Calculated properties

r2SCAN run on AgAlS2 (C2/c) finished: mean Ag-site bond distance (CN = 6) = 2.779 Å